Simulation summary

formula & symmetry & case & functional & remark & lattice thermal conductivity κ$_{L}$ of an individual 100 nm crystallite along the a axis [W/(m K)] & lattice contribution to the thermal conductivity along b within one grain of size 100 nm [W/(m K)] & intragranular κ$_{lat}$ along the c axis (grain size 100 nm) [W/(m K)] \\
\hline
CaHgO2 & R-3m & at 600 K & r²SCAN & - & 5.2 & 5.2 & 6.7 \\
Mg$_{5}$TeSe$_{4}$ & P3m1 & absolute temperature 300 K & r2SCAN+rVV10 & - & 7.4 & 7.4 & 2.4 \\
Gd$_{2}$OSe$_{2}$ & Pnma & absolute temperature 300 K & r²SCAN & - & 0.82 & 3.7 & 1.7 \\
La3AlVS7 & P63 & at 600 K & r²SCAN & - & 0.81 & 0.81 & 1.3 \\
InZnAsTe & R3m & absolute temperature 600 K & r2SCAN+rVV10 & - & 3.2 & 3.2 & 2.5 \\
Sr2AlVO5 & Ima2 & at 600 K & r2SCAN+U & - & 1.6 & 2.2 & 2.7 \\
AlBaSi$_{4}$O$_{3}$N$_{5}$ & Cmc2$_{1}$ & absolute temperature 600 K & r²SCAN & - & 2.8 & 1.6 & 2.0 \\
Li2PdP2O7 & Imma & at 300 K & r²SCAN & - & 3.2 & 5.0 & 2.2 \\
In$_{2}$GeS & I-42d & absolute temperature 300 K & r2SCAN+rVV10 & - & 4.2 & 4.2 & 3.8 \\
Ni$_{2}$P$_{5}$O$_{15}$ & P2/c & absolute temperature 300 K & r2SCAN+U & metallic, and in good metals electrons carry most of the heat; the lattice part leaves out scattering by electrons, so may be too high & 1.8 & 1.2 & 1.7 \\
NiMnS4 & C2/m & at 300 K & r2SCAN+rVV10 & metallic, and in good metals electrons carry most of the heat; the lattice part leaves out scattering by electrons, so may be too high & 6.5 & 33 & 25 \\
double perovskite OsNd$_{2}$LiO$_{6}$ & - & absolute temperature 300 K & r²SCAN & - & 2.6 & 2.2 & 2.8 \\
Er$_{2}$Na$_{2}$B$_{2}$TeO$_{10}$ & P2$_{1}$/c & absolute temperature 600 K & r²SCAN & - & 1.4 & 1.6 & 2.0 \\
Mg$_{4}$Te$_{3}$S & Pmn2$_{1}$ & absolute temperature 300 K & r2SCAN+rVV10 & - & 3.1 & 2.7 & 3.4 \\
FeMnP$_{4}$O$_{12}$ & C2/c & absolute temperature 300 K & r2SCAN+U & - & 0.97 & 1.2 & 1.1 \\
Ba5SeS4 & Immm & at 300 K & r2SCAN+rVV10 & - & 3.1 & 3.0 & 2.3 \\
Mg6Se5S & C2/m & at 300 K & r²SCAN & - & 2.9 & 2.8 & 2.9 \\